DFT results

crystal	symmetry	case	method	thermoelectric power (TEP) at 300 K with doping of 1e+18 per cubic centimetre [μV/K]	thermoelectric power (TEP) at 300 K with doping of 1e+19 per cubic centimetre [μV/K]	thermoelectric power (TEP) at 300 K with doping of 1e+20 per cubic centimetre [μV/K]	thermoelectric power (TEP) at 300 K with doping of 1e+21 per cubic centimetre [μV/K]
Na2ZrSe3	C2/m	electrons	HSE06 with spin–orbit coupling	-489	-300	-168	-67
Ba2CaWO6	C2/m	conduction electrons	r2SCAN with spin–orbit coupling	-596	-399	-212	-72
IrSF	P3m1	p-type conduction	HSE06 with spin–orbit coupling	539	341	151	45
CaCuTeF	P4/nmm	electrons	r2SCAN with spin–orbit coupling	-676	-478	-283	-116